Q: What does DFT-r2SCAN give for Ag3Sb (Pmm2)?
A: The unscreened plasma energy of free electrons is 6.27 eV, the least unscreened plasma energy over polarisations is 5.59 eV, the lowest plasmon is 10.53 eV, the plasmonic quality −ε1/ε2 at 633 nm is 0.42, the sunlight absorbed by an opaque piece is 31 % and the daylight through a 10 nm film is 23 %.

Q: What does DFT-r2SCAN give for YGeTaO6 (P42nm)?
A: The formation energy is -2.9 eV/atom.

Task: estimate the DFT-r2SCAN result for Lu4Zr3O12 (P1) (600 K).
Answer: lattice thermal conductivity 1.9 W/(m K), isotopically pure lattice thermal conductivity 1.9 W/(m K), lattice thermal conductivity in 100 nm grains 1.6 W/(m K), lattice thermal diffusivity 0.61 mm²/s, isochoric heat capacity 3.06 MJ/(m³ K) and heat capacity weighted anharmonic linewidth percent of frequency 6.6

Q: What does DFT-PBEsol give for a (311)-oriented surface of L12 Ni3Fe (4.2 Å thick film)?
A: The magnetic moment is 1.3 μB/atom.

Task: estimate the r2SCAN+rVV10 with HSE06 band edges result for the palladium monotelluride (10-10)/AlGaAs2(100) [zincblende (110)] interface (remark: this method failed a lab check: a barrier's change between two metals on one substrate).
Answer: electron barrier 1.21 eV and hole barrier 0.538 eV

Task: estimate the DFT-r2SCAN result for MgHfPt4Si2 (Amm2).
Answer: reflectance (450 nm) 46 %, reflectance (550 nm) 45 %, reflectance (633 nm) 50 % and reflectance (650 nm) 50 %

Task: estimate the r2SCAN with HSE06 band edges result for an O vacancy in ordered Mg0.125Zn0.875O (P3m1) (1b position, fractional coordinates 1/3, 2/3, 0.88) (remark: further charges may be stable).
Answer: zero phonon line (electron capture at charge +1) 1.44 eV, relaxation energy (electron capture at charge +1) 1.06 eV, mean phonon energy (electron capture at charge +1) 24 meV, lower bound on the Huang Rhys factor (electron capture at charge +1) 43.7 and classical barrier to nonradiative capture (electron capture at charge +1) 0.03 eV

Measurements on CoSi (cubic, P213) find a density of 6.6 g/cm³.
Q: What does DFT-r2SCAN give for CoSi (Pnma)?
A: The lattice constant a is 5.250 Å, the lattice constant b is 2.893 Å, the lattice constant c is 5.979 Å, the density is 6.365 g/cm³, the mean distance to the nearest neighbour is 2.265 Å and the shortest distance from Co to its first shell of neighbours is 2.265 Å.

Q: What does DFT-r2SCAN give for YAuSi2 (Cmcm)?
A: The states at the Fermi level is 0.26 per eV per atom.

Task: estimate the r2SCAN+SOC result for electrons as charge carriers in monoclinic AlNbO4 (C2/m).
Answer: highest power factor over relaxation time (300 K) 8.9 ×10¹⁰ W/(m K² s), highest power factor over relaxation time (600 K) 21 ×10¹⁰ W/(m K² s) and highest power factor over relaxation time (900 K) 30 ×10¹⁰ W/(m K² s)

Q: What does DFT-r2SCAN give for Ac2MgTiS6 (C2/m)?
A: The mean Bader charge (Mg) is 1.71 e, the mean Bader charge (Ac) is 2.13 e, the mean Bader charge (Ti) is 1.92 e and the mean Bader charge (S) is -1.32 e.

Task: estimate the strained cells' stresses (r2SCAN) result for MgGeAs2 (I-42d).
Answer: longitudinal modulus, as AMSET was given it 99 GPa

Task: estimate the r2SCAN shifted to the HSE06 gap result for Am(OH)2Cl (P21/m).
Answer: onset of direct absorption at 1 per μm 3.40 eV, calculated onset above band gap 0.02 eV, onset of direct absorption at 10 per μm 3.40 eV, direct absorption at 589 nm 0.00 per μm and efficiency of an ideal solar cell 0.5 μm thick by direct absorption 1.7 %

Task: estimate the r2SCAN+U result for Ba4GdMn3O12 (R-3m).
Answer: states at the Fermi level 0.48 per eV per atom

Task: estimate the DFT-r2SCAN result for TaAlGe (C2/c).
Answer: formation energy -0.2 eV/atom

Task: estimate the r2SCAN+rVV10 result for Y2SnTe (I41/amd).
Answer: electrons per atom (filled shells, Te 5s) 1.6, band centre from the Fermi level (filled shells, Te 5s) -12.09 eV, electrons per atom (filled shells, Te 5p) 4.5 and band centre from the Fermi level (filled shells, Te 5p) -3.78 eV

Task: estimate the r2SCAN+U result for BaFePoO6 (C2).
Answer: electrons per atom (filled shells, O 2p) 5.0 and band centre from the valence band top (filled shells, O 2p) -2.47 eV

Task: estimate the r2SCAN+rVV10 result for ordered Rb2AgSb0.5As0.5 (Amm2).
Answer: energy above hull 2 meV/atom, cohesive energy 2.40 eV/atom, density 4.53 g/cm³ and formation energy with spin-orbit coupling -0.463 eV/atom

Task: estimate the r2SCAN+rVV10 result for Ba4OI6 (P63mc).
Answer: gap slope with pressure -19.1 meV/GPa, calculated gap slope with log volume 0.49 eV, calculated least direct gap slope with log volume 0.40 eV and hydrostatic bulk modulus 25.8 GPa

Q: What does r2SCAN+rVV10 give for HfTiMoS6 (R3)?
A: The volume is 20 Å³/atom.

Q: What does PET-OMat-S (machine-learned potential) give for Co2Rh3Al4 (Pmmm)?
A: The lowest optical phonon at the zone centre (negative if imaginary) is -57.20 cm⁻¹.

Task: estimate the DFT-PBEsol result for In3BP4 (Imm2).
Answer: volume 22 Å³/atom

Q: What does DFT-r2SCAN give for HgCd5O6 (C2/m)?
A: The formation energy is -1.1 eV/atom.

Q: What does DFT-r2SCAN give for a 2D sheet of ScSe2 (P-1) (3L)?
A: The surface electron affinity is 4.7 eV.

Task: estimate the DFT-r2SCAN result for Co2ZnSi (P4/mmm).
Answer: bulk modulus 197 GPa

Q: What does DFT-r2SCAN give for MoCr5 (Cmmm)?
A: The states at the Fermi level is 0.19 per eV per atom.

Q: What does DFT-PBEsol give for Nb4WCN4 (P-6m2)?
A: The resistivity at 300 K is 31 μΩ cm.

Q: What does DFT-HSE06 give for the (110) surface of AgCuIn2Se4 (I-4) (ending in CuInSe2 over Se, from the bulk band edges)?
A: The surface electron affinity is 4.9 eV.

Q: What does DFT-r2SCAN give for ErP5O14 (Pnma)?
A: The formation energy is -2.5 eV/atom.

Task: estimate the RPA+ on HSE06's orbitals result for Be migration by the interstitial mechanism in BAs (zinc-blende, charge +2) (remark: this method missed its lab check).
Answer: migration barrier (in all three dimensions) 1.18 eV

Q: What does r2SCAN+U give for Cd(VO)2(PO4)2 (P21/c)?
A: The formation energy is -2.4 eV/atom.

Task: estimate the optPBE-vdW result for Mg2InBi (P4/mmm).
Answer: volume 26 Å³/atom